When F vacancy in RbHfF5 (space group Cmce) (site 16g at 0.14 0.21 0.29, in the growth that favours it most) is calculated with r2SCAN with HSE06 band edges, the formation energy with Fermi level at valence band top (charge +1) is -6.35 eV, the formation energy with Fermi level at valence band top (charge 0) is 0.52 eV and the formation energy with Fermi level at valence band top (charge -1) is 9.27 eV.
We ran r2SCAN with HSE06 band edges on Dy incorporated on the Bi sublattice in orthorhombic Ba2Bi2O7 (space group Imma) (Wyckoff 4d, x = 0.25, y = 0.25, z = 0.75, chemical potentials from the competing phases the host would decompose into) and found that its formation energy with Fermi level at valence band top (charge +1) is 1.77 eV, its formation energy with Fermi level at valence band top (charge -1) is 4.79 eV and its formation energy with Fermi level at valence band top (charge -2) is 5.01 eV.
We ran r2SCAN with HSE06 band edges on P incorporated on the S sublattice in monoclinic Cu10Te4S13 (space group Cm) (lattice site 2a (0.74 0 0.77), growth environment most favourable for its incorporation) (remark: further charges may be stable) and found that its formation energy with Fermi level at valence band top (charge -1) is 2.93 eV.
When the Sc self-interstitial in orthorhombic CaSc2O4 (space group Cmcm) (under the most favorable growth conditions for the defect) is calculated with r2SCAN with HSE06 band edges (remark: further charges may be stable), the formation energy with Fermi level at valence band top (charge +3) is -7.77 eV.
When Sb incorporated on the Sn sublattice in tetragonal Ag2ZnSnS4 (space group I-4) (under the most favorable growth conditions for the defect) is calculated with r2SCAN with HSE06 band edges, the formation energy with Fermi level at valence band top (charge +1) is -0.19 eV, the formation energy with Fermi level at valence band top (charge 0) is 0.83 eV and the formation energy with Fermi level at valence band top (charge -1) is 2.29 eV.
When Mg incorporated on the Cu sublattice in tetragonal ordered CuIn0.5Al0.5Te2 (space group I-42m) (under the most favorable growth conditions for the defect) is calculated with r2SCAN+rVV10 with HSE06 band edges (remark: further charges may be stable), the formation energy with Fermi level at valence band top (charge +1) is -0.10 eV and the formation energy with Fermi level at valence band top (charge 0) is 1.07 eV.
When F on O's site in orthorhombic LaYO3 (space group Pnma) (site 8d at 0.19 0.57 0.69, in the growth that favours it most) is calculated with r2SCAN with HSE06 band edges (remark: further charges may be stable), the formation energy with Fermi level at valence band top (charge +1) is -3.98 eV, the formation energy with Fermi level at valence band top (charge 0) is 1.35 eV and the formation energy with Fermi level at valence band top (charge -1) is 6.68 eV.
We ran r2SCAN with HSE06 band edges on an Al antisite on the Li site in orthorhombic Li5AlO4 (space group Pbca) (growth environment most conducive to this defect, lattice site 8c (0.1, 0.14, 0.13)) (remark: further charges may be stable) and found that its formation energy with Fermi level at valence band top (charge +2) is -6.63 eV, its formation energy with Fermi level at valence band top (charge +1) is -1.63 eV and its formation energy with Fermi level at valence band top (charge 0) is 3.97 eV.
When Al on Si's site in anorthite (CaAl2Si2O8) (space group P-1) (site 2i at 0.4 0.76 0.45, in the growth that favours it most) is calculated with r2SCAN with HSE06 band edges, the formation energy with Fermi level at valence band top (charge +1) is 2.88 eV, the formation energy with Fermi level at valence band top (charge 0) is 2.73 eV and the formation energy with Fermi level at valence band top (charge -1) is 4.16 eV.
When a vacancy on the In sublattice in monoclinic Bi3InMo2O12 (space group C2/c) (under the most favorable growth conditions for the defect) is calculated with r2SCAN with HSE06 band edges (remark: further charges may be stable), the formation energy with Fermi level at valence band top (charge +2) is 1.55 eV, the formation energy with Fermi level at valence band top (charge +1) is 2.30 eV, the formation energy with Fermi level at valence band top (charge 0) is 4.42 eV, the formation energy with Fermi level at valence band top (charge -1) is 6.01 eV and the formation energy with Fermi level at valence band top (charge -3) is 8.60 eV.
We ran r2SCAN with HSE06 band edges on an Al antisite on the Se site in chalcopyrite AgAlSe2 (under the most favorable growth conditions for the defect) and found that its formation energy with Fermi level at valence band top (charge +2) is 3.02 eV, its formation energy with Fermi level at valence band top (charge +1) is 3.15 eV, its formation energy with Fermi level at valence band top (charge 0) is 4.39 eV, its formation energy with Fermi level at valence band top (charge -1) is 6.06 eV and its formation energy with Fermi level at valence band top (charge -2) is 8.98 eV.
When S vacancy in Ag2GeTeS2 (space group Imm2) (in the growth that favours it most) is calculated with r2SCAN+rVV10 with HSE06 band edges (remark: further charges may be stable), the formation energy with Fermi level at valence band top (charge 0) is 1.01 eV.